DFT results

At the HSE06+SOC level, tetragonal Ag2ZnGeTe4 (I-4, No. 82) shows an intrinsic S_aa(600 K) of -197 μV K⁻¹, an intrinsic S_aa(900 K) of -94 μV K⁻¹, a thermopower S (undoped, c direction, 600 K) of -42 μV K⁻¹ and a thermopower S (undoped, c direction, 900 K) of 42 μV K⁻¹.
According to r2SCAN+SOC, CuSc5S8 (F-43m) (remark: The undoped crystal's own electrons and holes change the coefficient by 10 μV/K or more up to 10¹⁸ per cm³ at 900 K, and the second set's often at heavier doping and lower temperature too. Those values hang on the gap, and on giving electrons and holes the same relaxation time. r2SCAN usually makes a gap too narrow. HSE06 gives these bands a gap of 2.09 eV) has a S (undoped, 600 K) of -743 μV K⁻¹ and a S (undoped, 900 K) of -558 μV K⁻¹.
At the r2SCAN+SOC level, trigonal Ba3CaBi2O9 (P-3m1, No. 164) (remark: The undoped crystal's own electrons and holes change the coefficient by 10 μV/K or more up to 10¹⁹ per cm³ at 600 K and up to 10²⁰ at 900 K, and the second set's often at heavier doping and lower temperature too. Those values, of which some even have their sign reversed, hang on the gap, and on giving electrons and holes the same relaxation time. r2SCAN usually makes a gap too narrow. HSE06 gives these bands a gap of 1.38 eV) shows a S (undoped, 300 K) of -690 μV K⁻¹, a S (undoped, 600 K) of -336 μV K⁻¹ and a S (undoped, 900 K) of -228 μV K⁻¹.
At the r2SCAN+SOC level, hexagonal Ca2CuZn2P3 (P63/mmc, No. 194) (remark: The undoped crystal's own electrons and holes change the coefficient by 10 μV/K or more up to 10¹⁹ per cm³ at 600 K and up to 10¹⁹ at 900 K, and the second set's often at heavier doping and lower temperature too. Those values hang on the gap, and on giving electrons and holes the same relaxation time. r2SCAN usually makes a gap too narrow. HSE06 gives these bands a gap of 0.88 eV) shows a S (undoped, 300 K) of 123 μV K⁻¹, a S (undoped, 600 K) of 47 μV K⁻¹ and a S (undoped, 900 K) of 28 μV K⁻¹.
According to r2SCAN+SOC, monoclinic Ag2CdSnS4 (Pm, No. 6) (remark: The undoped crystal's own electrons and holes change the coefficient by 10 μV/K or more up to 10²⁰ per cm³ at 300 K, up to 10²⁰ at 600 K and up to 10²⁰ at 900 K, and the second set's often at heavier doping and lower temperature too. Those values, of which some even have their sign reversed, hang on the gap, and on giving electrons and holes the same relaxation time. r2SCAN can close a real gap. HSE06 gives these bands a gap of 0.41 eV) has a Seebeck coefficient S of the undoped material in its most conductive direction at 300 K of 5 μV K⁻¹, a Seebeck coefficient S of the undoped material in its most conductive direction at 600 K of -19 μV K⁻¹, a Seebeck coefficient S of the undoped material in its most conductive direction at 900 K of -57 μV K⁻¹, an intrinsic S at T = 300 K along the principal axis with the second-largest σ of -62 μV K⁻¹, an intrinsic S at T = 600 K along the principal axis with the second-largest σ of -51 μV K⁻¹ and an intrinsic S at T = 900 K along the principal axis with the second-largest σ of -34 μV K⁻¹.
At the r2SCAN+SOC level, rhombohedral SrAg6F8 (R-3, No. 148) (remark: The undoped crystal's own electrons and holes change the coefficient by 10 μV/K or more up to 10¹⁸ per cm³ at 600 K and up to 10¹⁹ at 900 K, and the second set's often at heavier doping and lower temperature too. Those values, of which some even have their sign reversed, hang on the gap, and on giving electrons and holes the same relaxation time. r2SCAN usually makes a gap too narrow. HSE06 gives these bands a gap of 2.39 eV; The holes are so heavy that they may hop rather than move in bands, which the calculation assumes) shows a S (undoped, 900 K) of -619 μV K⁻¹.
At the HSE06+SOC level, trigonal Ge3Te2Se (P-3m1, No. 164) shows an intrinsic S_aa(600 K) of 145 μV K⁻¹ and a thermopower S (undoped, c direction, 900 K) of 115 μV K⁻¹.
At the hybrid DFT (HSE06) level, tetragonal PrTeCl (P4/nmm, No. 129) shows an intrinsic S_aa(600 K) of 25 μV K⁻¹, an intrinsic S_aa(900 K) of -29 μV K⁻¹, a thermopower S (undoped, c direction, 600 K) of -572 μV K⁻¹ and a thermopower S (undoped, c direction, 900 K) of -401 μV K⁻¹.
According to r2SCAN+SOC, orthorhombic Ca3Ga2As4 (Pnnm, No. 58) (remark: The undoped crystal's own electrons and holes change the coefficient by 10 μV/K or more up to 10¹⁸ per cm³ at 600 K and up to 10¹⁹ at 900 K, and the second set's often at heavier doping and lower temperature too. Those values, of which some even have their sign reversed, hang on the gap, and on giving electrons and holes the same relaxation time. r2SCAN usually makes a gap too narrow. HSE06 gives these bands a gap of 0.77 eV) has an intrinsic S_aa(600 K) of 139 μV K⁻¹, an intrinsic S_aa(900 K) of 174 μV K⁻¹ and an intrinsic Seebeck coefficient along the b axis at 300 K of -369 μV K⁻¹.
According to r2SCAN+SOC, trigonal LaCuZnP2 (P3m1, No. 156) (remark: The undoped crystal's own electrons and holes change the coefficient by 10 μV/K or more up to 10¹⁸ per cm³ at 300 K, up to 10¹⁹ at 600 K and up to 10²⁰ at 900 K, and the second set's often at heavier doping and lower temperature too. Those values, of which some even have their sign reversed, hang on the gap, and on giving electrons and holes the same relaxation time. r2SCAN usually makes a gap too narrow. HSE06 gives these bands a gap of 0.48 eV) has a S (undoped, 300 K) of -57 μV K⁻¹, a S (undoped, 600 K) of -43 μV K⁻¹ and a S (undoped, 900 K) of -34 μV K⁻¹.
According to r2SCAN+SOC, Na2Cu4S3 (C2/m) (remark: The undoped crystal's own electrons and holes change the coefficient by 10 μV/K or more up to 10¹⁹ per cm³ at 300 K, up to 10²⁰ at 600 K and up to 10²⁰ at 900 K, and the second set's often at heavier doping and lower temperature too. Those values hang on the gap, and on giving electrons and holes the same relaxation time. r2SCAN usually makes a gap too narrow. HSE06 gives these bands a gap of 0.78 eV) has an intrinsic thermopower along the third most conductive direction at 300 K of -244 μV K⁻¹, an intrinsic thermopower along the third most conductive direction at 600 K of -182 μV K⁻¹ and an intrinsic thermopower along the third most conductive direction at 900 K of -159 μV K⁻¹.
At the r2SCAN+SOC level, cubic disilver chromate (Fd-3m, No. 227) (remark: The undoped crystal's own electrons and holes change the coefficient by 10 μV/K or more up to 10¹⁸ per cm³ at 900 K, and the second set's often at heavier doping and lower temperature too. Those values hang on the gap, and on giving electrons and holes the same relaxation time. r2SCAN usually makes a gap too narrow. HSE06 gives these bands a gap of 2.42 eV) shows a S (undoped, 900 K) of 19 μV K⁻¹.
According to HSE06+SOC, trigonal TeSe2 (P-3m1, No. 164) has a S (undoped, 300 K) of -98 μV K⁻¹, a S (undoped, 600 K) of -21 μV K⁻¹ and a S (undoped, 900 K) of 0 μV K⁻¹.
According to r2SCAN+SOC, PtOF2 (Pca21) (remark: The undoped crystal's own electrons and holes change the coefficient by 10 μV/K or more up to 10¹⁸ per cm³ at 600 K and up to 10²⁰ at 900 K, and the second set's often at heavier doping and lower temperature too. Those values, of which some even have their sign reversed, hang on the gap, and on giving electrons and holes the same relaxation time. r2SCAN usually makes a gap too narrow. HSE06 gives these bands a gap of 2.24 eV; The holes are so heavy that they may hop rather than move in bands, which the calculation assumes) has a S (undoped, 600 K) of -453 μV K⁻¹ and a S (undoped, 900 K) of -368 μV K⁻¹.
At the r2SCAN+SOC level, monoclinic Ag4HgGe2S7 (Cc, No. 9) (remark: The undoped crystal's own electrons and holes change the coefficient by 10 μV/K or more up to 10¹⁹ per cm³ at 900 K, and the second set's often at heavier doping and lower temperature too. Those values, of which some even have their sign reversed, hang on the gap, and on giving electrons and holes the same relaxation time. r2SCAN usually makes a gap too narrow. HSE06 gives these bands a gap of 1.62 eV) shows a Seebeck coefficient S of the undoped material in its most conductive direction at 600 K of -719 μV K⁻¹, a Seebeck coefficient S of the undoped material in its most conductive direction at 900 K of -499 μV K⁻¹, an intrinsic S at T = 600 K along the principal axis with the second-largest σ of -608 μV K⁻¹, an intrinsic S at T = 900 K along the principal axis with the second-largest σ of -459 μV K⁻¹, an intrinsic thermopower along the third most conductive direction at 600 K of -648 μV K⁻¹ and an intrinsic thermopower along the third most conductive direction at 900 K of -447 μV K⁻¹.
At the r2SCAN+SOC level, hexagonal HoAuGe (P63mc, No. 186) (remark: The undoped crystal's own electrons and holes change the coefficient by 10 μV/K or more up to 10²⁰ per cm³ at 300 K, up to 10²⁰ at 600 K and up to 10²⁰ at 900 K, and the second set's often at heavier doping and lower temperature too. Those values, of which some even have their sign reversed, hang on the overlap, and on giving electrons and holes the same relaxation time. r2SCAN can close a real gap. In the DFT code and without spin-orbit coupling, HSE06 gives these bands no gap) shows a S (undoped, 300 K) of -34 μV K⁻¹, a S (undoped, 600 K) of -30 μV K⁻¹ and a S (undoped, 900 K) of -21 μV K⁻¹.